{"formula": "Zr6C5", "sg": "C2/m", "case": "anion: C", "xc": "r2SCAN", "hydrolysis reaction energy ΔE for CH₄ generation [eV per H₂O]": -2.68}